DFT results

Formula; Symmetry; Case; Functional; Result
Cr2Ge2TiZr; Pmn2_1; -; PBEsol+DMFT at 600 K with a fixed double counting; magnetic ions' share of the states at the poorer edge of the gap by DMFT, taken as 0 if there is no gap or a wide band sets it 0.00 %
FePd2; Fddd; -; PBEsol+DMFT at 600 K with a fixed double counting; "magnetic ions' share of the states at the poorer edge of the gap by DMFT, taken as 0 if there is no gap or a wide band sets it 0.00 %; mean lasting moment of the Fe atoms by DMFT 2.95 μB"
infinite-layer CaCuO2; -; u: 14.0, double counting: following, bands: pbesol, kelvin: 600; PBEsol+DMFT at 600 K with U = 14 eV; magnetic ions' share of the states at the poorer edge of the gap by DMFT, taken as 0 if there is no gap or a wide band sets it 0.00 %
AlPt6Ti; Fm-3m; double counting: fixed, bands: pbesol, kelvin: 600; PBEsol+DMFT at 600 K with a fixed double counting; magnetic ions' share of the states at the poorer edge of the gap by DMFT, taken as 0 if there is no gap or a wide band sets it 0.00 %
CoRhZn2; I4/mmm; double counting: fixed, bands: r2scan, kelvin: 600; r²SCAN+DMFT at 600 K with a fixed double counting; magnetic ions' share of the states at the poorer edge of the gap by DMFT, taken as 0 if there is no gap or a wide band sets it 0.00 %
Ba3N3W; P6_3/m; -; r²SCAN+DMFT at 600 K; magnetic ions' share of the states at the poorer edge of the gap by DMFT, taken as 0 if there is no gap or a wide band sets it 0.00 %
Co3GaGe2; P6/mmm; double counting: fixed, bands: r2scan, kelvin: 600; r²SCAN+DMFT at 600 K with a fixed double counting; magnetic ions' share of the states at the poorer edge of the gap by DMFT, taken as 0 if there is no gap or a wide band sets it 0.00 %
MnTe; F-43m; double counting: fixed, bands: pbesol, kelvin: 600; PBEsol+DMFT at 600 K with a fixed double counting; "magnetic ions' share of the states at the poorer edge of the gap by DMFT, taken as 0 if there is no gap or a wide band sets it 24 %; mean lasting moment of the Mn atoms by DMFT 4.32 μB"
CoTeY4; R3m; double counting: fixed, bands: r2scan, kelvin: 600; r²SCAN+DMFT at 600 K with a fixed double counting; magnetic ions' share of the states at the poorer edge of the gap by DMFT, taken as 0 if there is no gap or a wide band sets it 0.00 %
L12 CoNi3; Pm-3m; double counting: fixed, bands: r2scan, kelvin: 600; r²SCAN+DMFT at 600 K with a fixed double counting; magnetic ions' share of the states at the poorer edge of the gap by DMFT, taken as 0 if there is no gap or a wide band sets it 0.00 %
Ba2NbO4; I4/mmm; double counting: following, bands: pbesol, kelvin: 600; PBEsol+DMFT at 600 K with no U on the anions; magnetic ions' share of the states at the poorer edge of the gap by DMFT, taken as 0 if there is no gap or a wide band sets it 0.00 %
FeNi7; Fm-3m; -; PBEsol+DMFT at 600 K with a fixed double counting; "magnetic ions' share of the states at the poorer edge of the gap by DMFT, taken as 0 if there is no gap or a wide band sets it 0.00 %; mean lasting moment of the Fe atoms by DMFT 2.65 μB"